Calculated properties

According to r2SCAN, LiBeAs in P63mc, no. 186 has a ΔH_f of -0.55 eV per atom.
According to r²SCAN+rVV10, ZrCuSi2 in P4/nmm, no. 129 has a ΔH_f of -0.56 eV per atom.
At the r2SCAN level, Cu3Fe2AlO6 in C2/m, no. 12 shows a ΔH_f of -1.57 eV per atom.
At the r2SCAN level, LaNi2Ge2 in I4/mmm shows a ΔH_f of -0.70 eV per atom.
According to r²SCAN+rVV10, Na2BeSnS4 in I-4, no. 82 has a ΔH_f of -1.04 eV per atom.
According to r2SCAN, TaOs in P4/mmm, no. 123 has a ΔH_f of -0.30 eV per atom.
According to r2SCAN, B4CN3 in P-43m, no. 215 has a ΔH_f of -0.76 eV per atom.
At the r²SCAN+rVV10 level, RbLaPt4 in R-3m, no. 166 shows a ΔH_f of -0.72 eV per atom.
As measured, Cs2SiF6 (Fm-3m) has a formation enthalpy of -2801 kJ/mol (298 K). According to r²SCAN0, cesium silicofluoride in Fm-3m, no. 225 has a ΔH_f of -3.52 eV per atom.
At the PBEsol level, ordered Lu2Mg0.5Hg0.5S4 in F-43m, no. 216 shows a ΔH_f of -1.74 eV per atom.
According to r2SCAN, ScMgSi in I4/mmm, no. 139 has a ΔH_f of -0.53 eV per atom.
At the r²SCAN+rVV10 level, BiSnSe2Br in C2/m, no. 12 shows a ΔH_f of -0.53 eV per atom.
At the r²SCAN+D4 level, LiTiN3 in R-3m, no. 166 shows a ΔH_f of -1.06 eV per atom.
At the r²SCAN+rVV10 level, BaSi3P2S4 in C2/c, no. 15 shows a ΔH_f of -0.93 eV per atom.
At the r²SCAN+rVV10 level, Mn4Rh4PdSb in C2/m shows a ΔH_f of -0.50 eV per atom.
At the r2SCAN level, Tl2ZnSiTe4 in I-42m, no. 121 shows a ΔH_f of -0.36 eV per atom.
At the r2SCAN level, TiCuAl in Imma, no. 74 shows a ΔH_f of -0.39 eV per atom.
According to PBE, HoAuSi in P63mc, no. 186 has a ΔH_f of -0.82 eV per atom.
At the HSE06 level, KCu3O2 in P-3m1 shows a ΔH_f of -0.74 eV per atom.
According to r2SCAN, Li2In3 in P-3m1, no. 164 has a ΔH_f of -0.23 eV per atom.
At the r2SCAN level, TiPN3 in C2/c, no. 15 (spin-unpolarized) shows a ΔH_f of -1.10 eV per atom.
At the HSE06 level, PbPtO4 in P21/m, no. 11 shows a ΔH_f of -0.56 eV per atom.
According to HSE06, CaPoF6 in Pmn21, no. 31 has a ΔH_f of -2.93 eV per atom.
According to HSE06, K2RhS2 in Immm, no. 71 has a ΔH_f of -0.96 eV per atom.
At the rSCAN level, Ga2AlP2As in Cm, no. 8 (remark: doubtful: it includes the strain energy of another functional's geometry) shows a ΔH_f of -0.57 eV per atom.
At the PBE level, TlCaBr3 in Cmcm shows a ΔH_f of -1.60 eV per atom.
At the vdW-DF-cx level, Zr3TiN4 in Pm-3m shows a ΔH_f of -1.95 eV per atom.
At the r2SCAN level, Sc3ZnN in Pm-3m, no. 221 shows a ΔH_f of -1.10 eV per atom.
According to r2SCAN, LuGaGe in Cmcm has a ΔH_f of -0.58 eV per atom.
According to r2SCAN, CaLu2O4 in Pnma has a ΔH_f of -3.65 eV per atom.
At the HSE06 level, Na2CaHfO4 in C2/m, no. 12 shows a ΔH_f of -2.73 eV per atom.
According to PBE, ordered Sn2SbBr0.25Cl0.75 in R-3m, no. 166 has a ΔH_f of -0.30 eV per atom.